Calculated properties

compound  space group  theory  result
K2NpPuSe4  P2/m  r²SCAN+rVV10  magnitude of m_s(Np) with SOC 3.58 Bohr magnetons; magnitude of m_s(Pu) with SOC 4.68 Bohr magnetons; net spin magnetic moment including spin–orbit interaction 8.73 μB per formula unit
Cd2NiPaO6  C2/m  r²SCAN+U  magnitude of m_s(Ni) with SOC 1.02 Bohr magnetons; net spin magnetic moment including spin–orbit interaction 1.01 μB per formula unit
Pd3Pt4  Immm  DFT-r2SCAN  magnitude of m_s(Pd) with SOC 0.00 Bohr magnetons; magnitude of m_s(Pt) with SOC 0.00 Bohr magnetons; net spin magnetic moment including spin–orbit interaction 0.00 μB per formula unit
RhPt9Sn2  P4/mmm  DFT-r2SCAN  magnitude of m_s(Rh) with SOC 1.30 Bohr magnetons; net spin magnetic moment including spin–orbit interaction 3.14 μB per formula unit
RbNpI4  P-1  r²SCAN+rVV10  magnitude of m_s(Np) with SOC 3.70 Bohr magnetons; net spin magnetic moment including spin–orbit interaction 3.89 μB per formula unit
Rh2Pd2Pt3  C2/m  DFT-r2SCAN  magnitude of m_s(Rh) with SOC 0.82 Bohr magnetons; magnitude of m_s(Pd) with SOC 0.31 Bohr magnetons; magnitude of m_s(Pt) with SOC 0.30 Bohr magnetons; net spin magnetic moment including spin–orbit interaction 3.07 μB per formula unit
Bi2MnBr8  C2/m  r²SCAN+U+rVV10  magnitude of m_s(Mn) with SOC 4.55 Bohr magnetons; net spin magnetic moment including spin–orbit interaction 5.00 μB per formula unit
ordered Hf1.5Ti0.5Rh  P4/mmm  DFT-r2SCAN  magnitude of m_s(Ti) with SOC 1.28 Bohr magnetons
ThV2O6  C2/m  r²SCAN+U  magnitude of m_s(V) with SOC 0.81 Bohr magnetons; net spin magnetic moment including spin–orbit interaction 2.00 μB per formula unit
Ce2Th3PuP6  C2/m  DFT-r2SCAN  magnitude of m_s(Ce) with SOC 0.89 Bohr magnetons; magnitude of m_s(Pu) with SOC 4.65 Bohr magnetons; net spin magnetic moment including spin–orbit interaction 3.24 μB per formula unit
HgMnIO6  C2  DFT-r2SCAN  magnitude of m_s(Mn) with SOC 3.23 Bohr magnetons
Na2Tl3OsO6  C2/m  DFT-r2SCAN  magnitude of m_s(Os) with SOC 0.43 Bohr magnetons; net spin magnetic moment including spin–orbit interaction 0.93 μB per formula unit
Pd14PtZn  Amm2  DFT-r2SCAN  magnitude of m_s(Pt) with SOC 0.28 Bohr magnetons; net spin magnetic moment including spin–orbit interaction 4.13 μB per formula unit
Ra2Cr2Ti4O13  C2/m  r²SCAN+U  magnitude of m_s(Cr) with SOC 2.36 Bohr magnetons
YCu3Pt4O12  Im-3  DFT-r2SCAN  magnitude of m_s(Cu) with SOC 0.54 Bohr magnetons; net spin magnetic moment including spin–orbit interaction 2.14 μB per formula unit
Ba2CoIr  R3m  r²SCAN+rVV10  magnitude of m_s(Co) with SOC 1.73 Bohr magnetons; magnitude of m_s(Ir) with SOC 0.40 Bohr magnetons; net spin magnetic moment including spin–orbit interaction 2.36 μB per formula unit
TlHg2MoF6  Immm  r²SCAN+U  magnitude of m_s(Mo) with SOC 0.54 Bohr magnetons; net spin magnetic moment including spin–orbit interaction 1.00 μB per formula unit
InPu2F8  Cm  r²SCAN+U  magnitude of m_s(Pu) with SOC 3.87 Bohr magnetons; net spin magnetic moment including spin–orbit interaction 8.68 μB per formula unit
La2NpN4  Pbam  DFT-r2SCAN  magnitude of m_s(Np) with SOC 0.95 Bohr magnetons
MnCoPt3  Cmcm  DFT-r2SCAN  magnitude of m_s(Mn) with SOC 3.88 Bohr magnetons; magnitude of m_s(Co) with SOC 2.14 Bohr magnetons
NaNiMnTe3  P21/m  DFT-r2SCAN  magnitude of m_s(Ni) with SOC 0.82 Bohr magnetons; magnitude of m_s(Mn) with SOC 3.94 Bohr magnetons; magnitude of m_s(Te) with SOC 0.12 Bohr magnetons; net spin magnetic moment including spin–orbit interaction 2.60 μB per formula unit
AgMnSbCl6  P-31c  r²SCAN+U+rVV10  magnitude of m_s(Mn) with SOC 4.49 Bohr magnetons
RbSnVBr6  P312  r²SCAN+U+rVV10  magnitude of m_s(Sn) with SOC 0.17 Bohr magnetons; magnitude of m_s(V) with SOC 2.40 Bohr magnetons
Cs3WH7  Fmm2  DFT-r2SCAN  magnitude of m_s(W) with SOC 0.57 Bohr magnetons
SrPuRuO6  P-31c  DFT-r2SCAN  magnitude of m_s(Pu) with SOC 2.50 Bohr magnetons; magnitude of m_s(Ru) with SOC 1.49 Bohr magnetons; magnitude of m_s(O) with SOC 0.13 Bohr magnetons
FeCo2PtN  P4/mmm  DFT-r2SCAN  magnitude of m_s(Fe) with SOC 2.80 Bohr magnetons; magnitude of m_s(Co) with SOC 1.60 Bohr magnetons; magnitude of m_s(Pt) with SOC 0.38 Bohr magnetons; net spin magnetic moment including spin–orbit interaction 6.56 μB per formula unit
Cu3ReBr2F6  C2/m  DFT-r2SCAN  magnitude of m_s(Re) with SOC 1.27 Bohr magnetons; net spin magnetic moment including spin–orbit interaction 1.95 μB per formula unit
TlNiPuCl6  P-31c  r²SCAN+U  magnitude of m_s(Ni) with SOC 1.68 Bohr magnetons; magnitude of m_s(Pu) with SOC 4.56 Bohr magnetons
RbNa2PuBr6  R3  r²SCAN+rVV10  magnitude of m_s(Pu) with SOC 4.64 Bohr magnetons; net spin magnetic moment including spin–orbit interaction 4.86 μB per formula unit
Ta2MoB6  P6/mmm  DFT-r2SCAN  magnitude of m_s(Mo) with SOC 0.32 Bohr magnetons
CrTiIrO6  P4_2nm  r²SCAN+U  magnitude of m_s(Cr) with SOC 2.25 Bohr magnetons; magnitude of m_s(Ir) with SOC 0.60 Bohr magnetons; net spin magnetic moment including spin–orbit interaction 1.22 μB per formula unit
Rb2BaNp2O7  I4/mmm  DFT-r2SCAN  magnitude of m_s(Np) with SOC 1.60 Bohr magnetons